DFT results

| Compound | Space group | Functional | Result |
|---|---|---|---|
| Cr(SO4)F | C2/c, #15 | r2SCAN+U | elastic stiffness constant C11 246 GPa; elastic stiffness constant C12 34.7 GPa; elastic stiffness constant C13 85.1 GPa; elastic stiffness constant C22 74.9 GPa; elastic stiffness constant C23 25.3 GPa; elastic stiffness constant C33 171 GPa |
| La4AuTe2Se | P2/m | r2SCAN+rVV10 | elastic stiffness constant C11 96.1 GPa; elastic stiffness constant C12 38.2 GPa; elastic stiffness constant C13 48.4 GPa; elastic stiffness constant C22 98.6 GPa; elastic stiffness constant C23 51.5 GPa; elastic stiffness constant C33 86.9 GPa |
| LaPt2GeSb | P2_1/m, #11 | r²SCAN | elastic stiffness constant C44 43.4 GPa; elastic stiffness constant C55 50.2 GPa; elastic stiffness constant C66 18.2 GPa; elastic stiffness constant C15 10.7 GPa; elastic stiffness constant C25 -3.7 GPa; elastic stiffness constant C35 2.7 GPa |
| La8Ir3Te4S | R-3m, #166 | r2SCAN+rVV10 | elastic stiffness constant C11 100 GPa; elastic stiffness constant C12 48.2 GPa; elastic stiffness constant C13 49.2 GPa; elastic stiffness constant C33 107 GPa; elastic stiffness constant C44 25.2 GPa; elastic stiffness constant C14 -2.8 GPa |
| TiMnPd6 | P4/mmm | r²SCAN | elastic stiffness constant C11 221 GPa; elastic stiffness constant C12 155 GPa; elastic stiffness constant C13 150 GPa; elastic stiffness constant C33 222 GPa; elastic stiffness constant C44 99.0 GPa; elastic stiffness constant C66 105 GPa |
| ZnFeF4 | Cmmm, #65 | r2SCAN+U | elastic stiffness constant C44 27.8 GPa; elastic stiffness constant C55 43.0 GPa; elastic stiffness constant C66 14.1 GPa |
| gadolinium pyrosilicate | P-1, #2 | r²SCAN | elastic stiffness constant C44 28.5 GPa; elastic stiffness constant C55 54.8 GPa; elastic stiffness constant C66 53.0 GPa; elastic stiffness constant C14 1.1 GPa; elastic stiffness constant C15 20.1 GPa; elastic stiffness constant C16 5.8 GPa |
| Sc2ZrInB | P4/mmm, #123 | r²SCAN | elastic stiffness constant C11 204 GPa; elastic stiffness constant C12 39.8 GPa; elastic stiffness constant C13 32.3 GPa; elastic stiffness constant C33 235 GPa; elastic stiffness constant C44 70.0 GPa; elastic stiffness constant C66 70.6 GPa |
| Sr2NiPdP2 | P-6m2 | r²SCAN | elastic stiffness constant C11 156 GPa; elastic stiffness constant C12 79.0 GPa; elastic stiffness constant C13 42.7 GPa; elastic stiffness constant C33 117 GPa; elastic stiffness constant C44 37.0 GPa |
| Sr3Mn2N4 | Pnna, #52 | r²SCAN | elastic stiffness constant C44 24.4 GPa; elastic stiffness constant C55 43.8 GPa; elastic stiffness constant C66 43.9 GPa |
| Ti3MoZn2 | Cmmm | r²SCAN | elastic stiffness constant C11 227 GPa; elastic stiffness constant C12 72.1 GPa; elastic stiffness constant C13 108 GPa; elastic stiffness constant C22 239 GPa; elastic stiffness constant C23 106 GPa; elastic stiffness constant C33 179 GPa |
| Rh8Pt | I4/mmm, #139 | r²SCAN | elastic stiffness constant C11 510 GPa; elastic stiffness constant C12 135 GPa; elastic stiffness constant C13 203 GPa; elastic stiffness constant C33 442 GPa; elastic stiffness constant C44 187 GPa; elastic stiffness constant C66 119 GPa |